First-principles data

Zr₃Fe on top of a-HfO₂ | DFT-r2SCAN (remark: a learned potential made the glass) | separated-electrode WF 3.438 eV | ideal work of separation with unrelaxed surfaces 3.606 J m⁻²
Au₃Ta on top of a-Al₂O₃ | DFT-r2SCAN (remark: a learned potential made the glass) | separated-electrode WF 4.676 eV | ideal work of separation with unrelaxed surfaces 0.788 J m⁻²
crystalline NbPd on top of a-ZrO₂, with 4.5 O/nm² at the interface | DFT-r2SCAN (remark: a learned potential made the glass) | separated-electrode WF 4.960 eV | ideal work of separation with unrelaxed surfaces 3.358 J m⁻²
Ag₃Co on top of a-HfO₂ | DFT-r2SCAN (remark: a learned potential made the glass) | separated-electrode WF 4.194 eV | ideal work of separation with unrelaxed surfaces 0.627 J m⁻²